r²SCAN predicts that the (11-20) surface plane of GaIn2P3 (P3m1, #156) (6.1 Å thin film) has a surface ionisation energy of 5.51 eV.
r2SCAN+rVV10 gives the (0 0 1) surface plane of cadmium iodide (CdI2) (P42/nmc, #137) a surface ionisation energy of 6.51 eV.
HSE predicts that a freestanding sheet of MoSSe (bilayer, 180° twist, S on top of Se) (remark: doubtful) has an ionisation energy of 5.03 eV.